Calculated properties

Formula; Space group; Case; Method; Remark; Result
BiNb₂O₇; No. 1; -; r2SCAN+rVV10; -; net spin moment 0.0 Bohr magnetons per atom
Li₂AcInS₄; No. 121; -; r²SCAN; -; E_f -1.6 eV per atom
Sb4Se4TeS; P2/m; -1.5% biaxial strain in the (001) plane; MACE-MPA-0+D3(BJ) (machine-learned potential); -; lowest Γ-point phonon frequency excluding acoustic modes (imaginary reported as negative) 42.32 cm⁻¹
La₆RuGa₂; No. 189; -; r²SCAN; -; "interband imaginary permittivity ε″ at 0.5 eV 73; interband imaginary permittivity ε″ at 0.75 eV 61; interband imaginary permittivity ε″ at 1 eV 45; interband imaginary permittivity ε″ at 1.25 eV 35; interband imaginary permittivity ε″ at 1.5 eV 28; interband imaginary permittivity ε″ at 2 eV 25"
ZnInGaSe4; I-4; at 300 K; r2SCAN+rVV10; -; "cutoff frequency for 50% of the phonon heat transport in 100 nm grains 46 cm⁻¹; cutoff frequency for 90% of the phonon heat transport in 100 nm grains 86 cm⁻¹"
tin monosulfide; No. 36; -; r2SCAN with spin–orbit coupling; -; "σ_aa/τ at zero doping and T = 600 K 5.4e-05 ×10¹⁸ per Ω m s; σ_aa/τ at zero doping and T = 900 K 0.0046 ×10¹⁸ per Ω m s; undoped conductivity σ along lattice vector b divided by scattering time τ at 600 K 0.00018 ×10¹⁸ per Ω m s; undoped conductivity σ along lattice vector b divided by scattering time τ at 900 K 0.013 ×10¹⁸ per Ω m s; c-axis electrical conductivity per relaxation time σ/τ of the undoped material at 600 K 0.00012 ×10¹⁸ per Ω m s; c-axis electrical conductivity per relaxation time σ/τ of the undoped material at 900 K 0.0083 ×10¹⁸ per Ω m s"
ordered Cd₀.₇₅Zn₀.₂₅Pt; No. 139; -; r2SCAN+D3(BJ)-ATM; -; computed band-gap energy 0.0 eV
cubic CaSiO3 perovskite; Pm-3m; +2% uniaxial strain along [001]; MACE-MPA-0+D3(BJ) (machine-learned potential); without LO-TO splitting; top zone-centre optical mode 750 cm⁻¹
Co2Ni5Ir2; P-1; -; r²SCAN; -; E_f 0.0 eV per atom
monoclinic BiVO₄(010)/SrO(100); -; -; r2SCAN+rVV10 with HSE06 band edges; -; "valence band step from the substrate to the film 0.02 eV; conduction band step from the substrate to the film -1.62 eV"
SrSnF₆; No. 148; -; r²SCAN; -; V/N 20 A^3/atom
RuAuZnSn; No. 216; -; HSE06; -; computed band-gap energy 0.0 eV
Ta3C; Pmmn; -; r²SCAN; -; "intensity reflection coefficient at 450 nm 52 %; intensity reflection coefficient at 550 nm 52 %; intensity reflection coefficient at 633 nm 53 %; intensity reflection coefficient at 650 nm 53 %"
YRu; No. 221; -1.5% uniaxial strain along [111]; MN12-SX; -; computed band-gap energy 0.0 eV
CsNdO₂; No. 194; conduction-band electrons; r2SCAN with spin–orbit coupling; -; "thermoelectric power (TEP) at 300 K with doping of 1e+18 per cubic centimetre -519 uV/K; thermoelectric power (TEP) at 300 K with doping of 1e+19 per cubic centimetre -322 uV/K; thermoelectric power (TEP) at 300 K with doping of 1e+20 per cubic centimetre -143 uV/K; thermoelectric power (TEP) at 300 K with doping of 1e+21 per cubic centimetre -35 uV/K"
AlSiTe; No. 166; -; r2SCAN+rVV10; -; "phonon contribution to the Helmholtz free energy (T = 50 K) 43 meV/atom; phonon contribution to the Helmholtz free energy (T = 100 K) 39 meV/atom; phonon contribution to the Helmholtz free energy (T = 200 K) 23 meV/atom; phonon contribution to the Helmholtz free energy (T = 298 K) -3 meV/atom; phonon contribution to the Helmholtz free energy (T = 600 K) -122 meV/atom; phonon contribution to the Helmholtz free energy (T = 1000 K) -339 meV/atom"
ordered CaS₀.₇₅Se₀.₂₅; No. 123; at 1 GPa; r²SCAN; -; "a 4.051 Å; c-axis lattice parameter 11.45 Å; D_calc 2.965 g cm⁻³; mean NN distance 2.831 Å; shortest Se nearest-neighbour distance 2.864 Å; longest Se–neighbour distance in the first coordination sphere 2.921 Å"
TiIr; Pm-3m; -; r²SCAN; -; "DOS within ~0.2 eV of E_F 1.512 states/eV per atom; mean carrier speed at the Fermi energy 3.488 10⁵ m/s"
Ba₂Pd₆PtP; No. 12; -; r²SCAN; -; "CIELAB lightness L* 77; a* value -1; yellowness (b*) 1; C*_ab 2"
VPt₂Ga; No. 225; on the lattice of VNi2Ga; LDA; -; computed band-gap energy 0.0 eV
Y₆Ag₅Sb; No. 71; -; r²SCAN; -; "Y 4d orbital occupancy per atom 2.1; occupied Y 4d band center relative to the Fermi level -2.07 eV; Ag 4d orbital occupancy per atom 9.7; occupied Ag 4d band center relative to the Fermi level -5.22 eV; Sb 5s orbital occupancy per atom 1.5; occupied Sb 5s band center relative to the Fermi level -10.20 eV"
AuCu₂Li; No. 119; on the lattice of AuCu2Mg; HSE06; -; computed band-gap energy 0.0 eV
PdSi₃P₄; No. 121; -; r²SCAN; -; computed band-gap energy 0.5 eV
AgVF₅; No. 15; -; r2SCAN+U; -; electron mass parallel to the c-axis 13 m_0
CePaS4; I41/amd; -; r²SCAN; -; "zz component of the S electric-field-gradient tensor in its principal axis system 1.89 ×10²¹ V/m²; η of the EFG at S 0.89; S quadrupolar coupling constant C_Q (absolute value) 3.17 MHz; S NQR frequency ν_NQR (highest line) 1.78 MHz"
Yb₃B₅O₁₂; No. 53; -; HSE06; -; "computed E_g^dir 4.44 eV; computed band gap including spin-orbit coupling 4.28 eV; D_calc 6.97 g cm⁻³; energy relative to competing phases 9 meV/atom"
SrAgPb2Cl8; P2/m; -; r2SCAN+rVV10; -; E_f -1.5 eV per atom
ScPdSi2; Cmcm; -; r²SCAN; -; "real part of the dielectric function at 633 nm 1.1; ε″(633 nm) 17"
BaMn₃Ti₁₈O₃₈; No. 2; -; r2SCAN+U; -; net magnetization 0.19 T
ZrN(100)/cubic LaAlO₃(100), fit 2; -; -; r2SCAN+rVV10; this method failed a lab check: work of separation; ideal work of separation (W_sep) 1.55 J/m²
CaPd₂F₁₁; No. 140; -; r²SCAN; -; net spin moment 0.1 Bohr magnetons per atom
PtN2O2; R-3m; -; r2SCAN+D3(BJ); doubtful: two programs disagree under rev-vdW-DF2; c-axis lattice parameter 23.55 Å